RbHoCdSe3 (Cmcm) by r2SCAN+rVV10 (remark: 4f moments left out) → net moment 0.00 μB/formula unit
SnWSe5 (P63mc) by r2SCAN+rVV10 → net moment 0.00 μB/formula unit
AgIn₃As₂Te₂ (P4̄m2, No. 115) by HSE06 → magnetic moment 0.00 μB/formula unit
CeNbO₄ (C2/c, No. 15) by HSE06 → magnetic moment 1.00 μB per formula unit
Sr₄NiZn₃ (Pmm2, No. 25) by PBEsol → total spin moment 0.00 μB per formula unit
RuV₃O₉ (C2/c, No. 15) by r²SCAN (remark: another spin order may be lower) → magnetic moment per formula unit 1.00 μB
ZrV₂O₄ (Imma, No. 74) by r²SCAN → total spin moment 0.00 μB/formula unit
CsHf₄N₅ (R3̄m, No. 166) by r²SCAN → magnetic moment 0.00 μB per formula unit
Lu₂Ni₂O₇ (Fd3̄m, No. 227) by r2SCANh → net magnetisation per formula unit 0.00 μB
CoCu2 (I4/mmm) by PBE (remark: another spin order may be lower) → total spin moment 1.63 μB/formula unit
TiVSn₂S₈ (P2/m, No. 10) by r²SCAN (remark: another spin order may be lower) → net moment 1.03 μB/formula unit
Pt3Ga3Ge4 (Im-3m) by r²SCAN → total magnetic moment 0.00 μB/formula unit
LiPbCrF₆ (P3̄1c, No. 163) by PBE+U (remark: another spin order may be lower) → magnetic moment 3.00 μB/formula unit
SrV4O10 (P-1) by r2SCAN+U → net moment 2.00 μB/formula unit
Rb₂Ti₂Se₅ (C2/c, No. 15) by r2SCAN+rVV10 → magnetic moment 0.00 μB per formula unit
LaAcF₆ (P2₁/m, No. 11) by PBEsol → total magnetic moment 0.00 μB per formula unit
BaLu₂Te₄ (Pnma, No. 62) by r²SCAN → net moment per formula unit 0.00 μB
CrNi₃ (P6₃/mmc, No. 194) by v2-sregTM (remark: not the ground state) → magnetic moment 2.05 μB per formula unit
MgSnSb2 (I-42d) by r2SCAN+rVV10 → net magnetic moment 0.00 μB per formula unit
Li2Zn3P2H2 (P212121) by r²SCAN → magnetic moment 0.00 μB per formula unit
Be₂Ti₅O₁₂ (P2/m, No. 10) by r2SCAN+U → net magnetic moment 0.00 μB/formula unit
CuS2O6F2 (P-1) by r2SCAN+rVV10 → magnetic moment 0.00 μB per formula unit
PrRh3C2 (P6/mmm) by PBE (remark: another spin order may be lower) → total spin moment 2.09 μB per formula unit
Mn₂CoSn₃ (Cmmm, No. 65) by LDA → total spin moment 4.59 μB per formula unit
Rb₂SeBr₆ (Fm3̄m, No. 225) by r2SCAN+rVV10 → magnetic moment 0.00 μB per formula unit
BaCaRu2O6 (Imm2) by HSEsol (remark: another spin order may be lower) → total magnetic moment 4.0 μB per formula unit
Lu₂Hf₂O₇ (C2/m, No. 12) by r²SCAN → total spin moment 0.00 μB/formula unit
In₂₄VAs₇O₅₆ (C2, No. 5) by r²SCAN → total magnetic moment 0.00 μB per formula unit
CsLiW₃O₉ (P6̄m2, No. 187) by r²SCAN → total magnetic moment 0.00 μB per formula unit
BaLa₄Cr₄TiO₁₅ (Cmmm, No. 65) by r2SCAN+U → net moment per formula unit 0.00 μB
CsAgSe (I4/m) by HSE06 → total spin moment 0.00 μB/formula unit
W₂CoPt (Pmmm, No. 47) by r2SCAN-L (remark: another spin order may be lower) → total magnetic moment 0.70 μB per formula unit